Simulation summary

Crystal & Space group & Method & Result \\
\hline
CdGeN2 & R3m & LDA & cell volume (hexagonal axes) 159.5 Å³; number of formula units Z 3 \\
tetragonal Ga2BeSiN4 & I-42m, tetragonal & r²SCAN & cell volume (Z = 2) 157.0 Å³ \\
trigonal Tl3In5Te4 (thallium indium telluride) & P3m1, trigonal & r²SCAN & cell volume (12 atoms) 402.0 Å³ \\
rhombohedral elemental antimony & - & GGA-PBE & cell volume (hexagonal axes) 192.6 Å³; number of atoms in the cell 6 \\
tetragonal Al2SbBi & P-4m2, tetragonal & MS0 & cell volume (4 atoms) 123.8 Å³; volume per atom 30.96 Å³ \\
tetragonal CaAg2SiSe4 & I-42m, tetragonal & HSE & cell volume 391.4 Å³; number of formula units Z 2 \\
AlYO3 & P3m1 & PW91 & cell volume (5 atoms) 62.65 Å³ \\
hexagonal InS (indium(II) sulfide) & P63/mmc, hexagonal & r2SCAN+rVV10+SOC & cell volume (8 atoms) 211.3 Å³ \\
Ba3BiAs & Cmmm & r2SCAN+rVV10 & cell volume 873.8 Å³; number of atoms in the cell 20 \\
orthorhombic intermetallic LuIn2 & Cmmm, orthorhombic & r²SCAN & cell volume 290.2 Å³; number of formula units Z 4 \\
TaNb3C4 & Cmmm & r²SCAN & cell volume 179.5 Å³; number of formula units Z 2 \\
tetragonal Lu16V15O64P & I-4m2, tetragonal & r²SCAN & cell volume (192 atoms) 2433 Å³ \\
hexagonal Sc2Cu3Si (scandium copper silicide) & P63/mmc, hexagonal & r²SCAN & cell volume 176.3 Å³; number of formula units Z 2 \\
trigonal intermetallic Y2LuCd3 & P-3m1, trigonal & PET-OMat-S (machine-learned potential) & cell volume (Z = 1) 155.1 Å³ \\
Fe2Pt3 & Fdd2 & r²SCAN & cell volume 578.4 Å³; number of formula units Z 8 \\
trirutile magnesium bismuthate & - & r²SCAN & cell volume 229.0 Å³; number of formula units Z 2 \\
Mn16SiGe & C2/m & GGA-PBEsol & cell volume 381.6 Å³; number of formula units Z 2 \\
rhombohedral BiAsS3 & R3m, rhombohedral & r2SCAN+D4 & cell volume (hexagonal axes, 15 atoms) 348.7 Å³; volume per atom 23.25 Å³ \\
cubic K6OSI2 & Fm-3m, cubic & MACE-MPA-0 (machine-learned potential) & cell volume (40 atoms) 1441 Å³ \\
LiFeO2 & P21 & r2SCAN+U & cell volume (16 atoms) 183.8 Å³ \\
monoclinic Lu2O5S & Cc, monoclinic & r²SCAN & cell volume 388.2 Å³; number of atoms in the cell 32 \\
tetragonal BaCaRu2O6 (barium calcium ruthenium oxide) & P4/mmm, tetragonal & MACE-MPA-0 (machine-learned potential) & cell volume 127.7 Å³; number of atoms in the cell 10 \\
rhombohedral ordered Cd0.2Hg0.8S & R3m, rhombohedral & Stillinger-Weber (force field) & cell volume (hexagonal axes) 752.0 Å³; number of atoms in the cell 30 \\
tetragonal Co2ZnGe (cobalt zinc germanide) & P4/mmm, tetragonal & r2SCAN+rVV10 & cell volume (Z = 1) 45.46 Å³ \\
monoclinic GaB5As6 & Cm, monoclinic & r²SCAN & cell volume 361.2 Å³; number of atoms in the cell 24; volume per atom 15.05 Å³ \\
monoclinic LaHfNbN3 (lanthanum hafnium niobium nitride) & P21/m, monoclinic & r²SCAN & cell volume 159.1 Å³; number of formula units Z 2; volume per atom 13.26 Å³ \\
beta-zirconium nitride bromide & - & SCAN+rVV10 & cell volume (hexagonal axes) 337.3 Å³; number of formula units Z 6; volume per atom 18.74 Å³ \\
monoclinic CuC4N3 & C2/m, monoclinic & r2SCAN+rVV10 & cell volume 423.7 Å³; number of atoms in the cell 32; volume per atom 13.24 Å³ \\
monoclinic Cs2Li2PtO4 (cesium lithium platinum oxide) & C2/m, monoclinic & r²SCAN & cell volume (Z = 2) 262.7 Å³; volume per atom 14.60 Å³ \\
Hf2NbN3 & Cmcm & PET-OMAD-S (machine-learned potential) & cell volume (24 atoms) 266.7 Å³ \\
Ba3Sb2 & R-3c & r2SCAN+rVV10 & cell volume (hexagonal axes, Z = 6) 1535 Å³; volume per atom 51.17 Å³ \\
trigonal BaMgO2 (barium magnesium oxide) & P3121, trigonal & r2SCAN+rVV10 & cell volume 201.5 Å³; number of atoms in the cell 12 \\